DFT results

According to r2SCAN+D3(BJ)-ATM, a neutral S vacancy (site 3 of 5) in a sheet of Hf2TiS5Se (27-atom cell) has a WF of 5.17 eV.

At the HSE06 level, Ca₂NbMoO₆ [P2₁/c] shows a largest sphere-integrated Mo moment magnitude of 1.64 μ_B.

According to r2SCAN+rVV10, YH₂ (111) on NbP (001), coincidence cell 3 has a closest atomic contact across the interface of 1.93 angstrom.

According to SevenNet-0 (machine-learned potential), TiNi₂Au [P4/mmm] (remark: without LO-TO splitting) has a top zone-centre optical mode of 212 cm⁻¹.

According to HSE06 with spin–orbit coupling, CB electrons in cadmium carbodiimide [R3̄m] has a 300 K Seebeck coefficient when doped to 1e+18 carriers per cubic centimeter of -550 μV/K, a 300 K Seebeck coefficient when doped to 1e+19 carriers per cubic centimeter of -354 μV/K, a 300 K Seebeck coefficient when doped to 1e+20 carriers per cubic centimeter of -172 μV/K and a 300 K Seebeck coefficient when doped to 1e+21 carriers per cubic centimeter of -52 μV/K.

At the r2SCAN level, OsGaAl [I4mm] shows a formation energy per atom of -0.45 eV/atom.

At the r2SCAN with HSE06's shift level, amorphous Si₃₆Se₃₃Te₃₁ (remark: a learned potential made the glass; this method failed a lab check: Tauc gap, between like materials) shows a calculated Tauc band gap of 1.678 eV.

According to r2SCAN, NiPtSi₂ [P4mm] has a free-carrier plasma energy without interband screening of 4.73 eV, a smallest principal Drude plasma energy ħω_p of 4.50 eV, an energy of the lowest-lying plasmon of 22.20 eV, a solar absorptance of an opaque sample of 47 %, a daylight transmittance of a 10 nm film of 19 % and a hyperbolic window width of 0.00 eV.

According to r2SCAN, olivine dilithium tetrachlorozincate has a mean net atomic charge of Li from Bader analysis of 0.92 e, a mean net atomic charge of Zn from Bader analysis of 1.17 e and a mean net atomic charge of Cl from Bader analysis of -0.75 e.

At the r2SCAN+rVV10 level, RhSeF [P3m1] shows an elastic stiffness constant C11 of 170 GPa, an elastic stiffness constant C12 of 56.8 GPa, an elastic stiffness constant C13 of 33.0 GPa, an elastic stiffness constant C33 of 50.5 GPa, an elastic stiffness constant C44 of 22.7 GPa and an elastic stiffness constant C14 of -14.6 GPa.

According to PBEsol, strontium diphosphate [C2/m] ([001], [010] shear strain component = +2.25%) has a lowest zone-centre optic mode frequency (negative when imaginary) of 50.58 cm⁻¹, a mean electronic dielectric constant ε_∞ of 2.734 and a zero-frequency electronic refractive index (directional average) of 1.654.

According to r2SCAN+rVV10, BaYSe₂F [P4/mmm] has a G-modulus of 34.9 GPa, a Young's modulus (Y) of 88.1 GPa, a ν of 0.26, a density of 4.99 g/cm³, a B of 61.6 GPa and an A^U of 1.2.